First-principles data

rhombohedral C$_{12}$H$_{24}$INaO$_6$ [R$\bar{3}$] | r2SCAN+rVV10 shifted to the HSE06 gap | absorption threshold for vertical transitions at α = 1 μm⁻¹: 5.82 eV | calculated blueshift of the absorption onset from the bandgap: 0.09 eV | absorption threshold for vertical transitions at α = 10 μm⁻¹: 5.92 eV | α at 589 nm (direct transitions only): 0.00 per μm | photovoltaic efficiency limit of a 0.5 μm film from direct optical transitions: 0.0 %
tetragonal Ag$_9$InGa$_2$ [P4/mmm] | r2SCAN | bulk resistivity times mean free path along the axis where the product is largest: 10.4 ×10⁻¹⁶ Ω m²
orthorhombic LaY$_2$Ag$_4$Sn$_4$ [Immm] | r2SCAN | compression modulus: 78 GPa
orthorhombic LiMg$_2$ReN$_4$ [Pmn2$_1$], temperature: 600 K | r2SCAN | intragranular κ$_{lat}$ along the a axis (grain size 100 nm): 4.5 W/mK | grain-interior phonon thermal conductivity parallel to b at 100 nm grain size: 4.6 W/mK | intragrain lattice thermal conductivity along c for a grain size of 100 nm: 6.3 W/mK
tetragonal YIrIn$_5$ [P4/mmm] | r2SCAN | abs. cross section per particle volume (small sphere in water, 400–700 nm): 14 μm²/μm³ | abs. cross section per particle volume (small sphere in water, 700–1350 nm): 5.5 μm²/μm³
K2NaNiF6 [I4/mmm] | r2SCAN+U | modulus of the sodium nuclear quadrupole coupling e²Qq/h: 1.51 MHz | highest nuclear quadrupole resonance frequency of sodium: 0.754 MHz | principal component of the electric field gradient at the nickel site: 16.0 ×10²¹ V/m² | asymmetry parameter η of the Ni EFG tensor: 0.00 | modulus of the nickel nuclear quadrupole coupling e²Qq/h: 62.5 MHz | highest nuclear quadrupole resonance frequency of nickel: 31.3 MHz
tetragonal RbSb$_4$F$_{13}$ [I4/m] | r2SCAN+rVV10 | mass per unit volume: 4.78 g cm⁻³
In2GaP2Sb [Imm2], (010) surface, 18.8 Å film | HSE06 | calculated minimum direct band gap: 1.260 eV
C15H16N2O [Cc] | r2SCAN+rVV10 | E above hull: 125 meV/atom | cohesive energy (E$_{coh}$): 5.00 eV per atom | mass per unit volume: 1.39 g cm⁻³
tetragonal BaPbCl$_4$ [P4/mmm] | r2SCAN+rVV10 | E above hull: 33 meV/atom | cohesive energy (E$_{coh}$): 3.98 eV per atom | mass per unit volume: 4.47 g cm⁻³ | ΔE$_f$ with SOC: -2.158 eV per atom
trigonal ZrAl$_4$C$_4$ [P$\bar{3}$m1] | r2SCAN | TCR at 300 K: 0.48 % per K | specific electrical resistance at 77 K: 6.7 μΩ cm | lowest 8 nm nanowire resistivity among the three axes at 300 K: 99 μΩ cm | current-weighted MFP at 300 K: 6.7 nm | Drude momentum relaxation time at 300 K: 16 fs | electronic contribution to the thermal conductivity at 300 K (Wiedemann–Franz law): 7.7 W/mK
tetragonal ScNi$_2$Si$_2$ [P4/nmm] | r2SCAN | 3d orbital population per Sc atom (occupied states): 1.9 | normalized first moment of the occupied Sc 3d projected density of states about E$_F$: -2.30 eV | 3d orbital population per Ni atom (occupied states): 8.9 | normalized first moment of the occupied Ni 3d projected density of states about E$_F$: -2.65 eV | 3p orbital population per Si atom (occupied states): 3.1 | normalized first moment of the occupied Si 3p projected density of states about E$_F$: -4.00 eV
monoclinic Ca$_4$Pd$_4$Si$_3$ [C2/c] | PBEsol | λ: 0.37 | percentage of the electron-phonon coupling constant λ from the three lowest branches: 9 % | superconducting transition temperature: 0.14 K | T$_c$^aniso: 0.17 K | superconducting transition temperature from the McMillan formula: 0.17 K | Allen–Dynes T$_c$: 0.17 K
monoclinic Li$_4$MgReO$_6$ [C2] | r2SCAN | absolute value of the spin moment μ$_S$ at the Re site (SOC included): 0.40 μB
a-Si$_{0.85}$B$_{0.15}$O$_{1.757}$N$_{0.112}$ | r2SCAN+rVV10 (remark: a learned potential made the glass) | mass density ρ$_m$: 2.200 g cm⁻³ | elastic modulus (E): 67.529 GPa | mean cation coordination number: 3.851 | average bond length: 1.600 Å | formation energy per atom: -2.770 eV per atom
orthorhombic Ag$_2$GeO$_3$ [P2$_1$2$_1$2$_1$], (010) slab, top layer O, then O and AgGe, from the bulk band edges | r2SCAN | surface ionization potential (IP): 5.67 eV